We ran r²SCAN on MnPd$_6$Bi in Fm$\bar{3}$m, cubic and found that its cell volume (32 atoms) is 515.8 Å³. When SrCa$_3$Ir$_2$Ag$_2$N$_2$ in Fmmm, orthorhombic is calculated with r²SCAN, the cell volume is 800.9 Å³, the number of atoms in the cell is 40 and the volume per atom is 20.02 Å³. When Ca$_2$TaIr$_4$Si$_3$ in P$\bar{4}$m2, tetragonal is calculated with rev-vdW-DF2, the cell volume (Z = 1) is 176.1 Å³. When stannite-type CuZn$_2$InS$_4$ is calculated with r²SCAN, the cell volume is 325.9 Å³ and the number of formula units Z is 2. When MgCdZnO$_3$ in P$\bar{3}$m1, trigonal is calculated with r²SCAN+rVV10, the cell volume is 126.6 Å³ and the number of formula units Z is 2. When Fe$_2$Co$_2$Pd$_4$As$_3$P in Fmm2, orthorhombic is calculated with HSE, the cell volume is 634.6 Å³ and the number of atoms in the cell is 48. When platinum (Pt) in Fm$\bar{3}$m, cubic is calculated with PBE+D3, the cell volume is 60.64 Å³ and the number of atoms in the cell is 4. We ran r²SCAN on CsGaS$_2$-mC16 and found that its cell volume is 505.0 Å³ and its number of atoms in the cell is 16.